Computed values

We ran r²SCAN on Y2Mn3S6 (space group C2/m) and found that its net spin moment is 0.00 μ_B/atom.
When KPt₂ (space group No. 227) is calculated with GGA-PBE, the net spin moment is 0.00 μ_B/atom.
We ran r²SCAN+rVV10 on NaO₆OsPbTi (space group No. 216) and found that its net spin moment is 0.00 μ_B/atom.
We ran r²SCAN+rVV10 on LaRuSi (space group No. 129) and found that its net spin moment is 0.00 μ_B/atom.
When K3Be2F7 (space group C2221) is calculated with r²SCAN+rVV10, the net spin moment is 0.00 μ_B/atom.
When Ac₅SbSe₄ (space group No. 166) is calculated with r²SCAN+rVV10, the net spin moment is 0.00 μ_B/atom.
We ran rev-vdW-DF2 on BiBr₂Ca (space group No. 164) and found that its net spin moment is 0.00 μ_B/atom.
When InO₈Sb₂Y (space group No. 162) is calculated with HSE, the net spin moment is 0.00 μ_B/atom.
We ran r²SCAN on Pt₄Re₂Si (space group No. 123) and found that its net spin moment is 0.00 μ_B/atom.
We ran HSE on Ag₂BaGeS₄ (space group No. 121) and found that its net spin moment is 0.00 μ_B/atom.
We ran r²SCAN on BO₄V (space group No. 141) and found that its net spin moment is 0.00 μ_B/atom.
We ran r²SCAN+U on BaCo₂O₄ (space group No. 44) and found that its net spin moment is 0.00 μ_B/atom.
When BeO₄W (space group No. 216) is calculated with GGA-PBEsol, the net spin moment is 0.00 μ_B/atom.
When CsNaSe (space group P4/nmm) is calculated with HSE, the net spin moment is 0.00 μ_B/atom.
When F₆NaP (space group No. 148) is calculated with r²SCAN0, the net spin moment is 0.00 μ_B/atom.
We ran r²SCAN+rVV10 on AlF₆Tl₃ (space group No. 148) and found that its net spin moment is 0.00 μ_B/atom.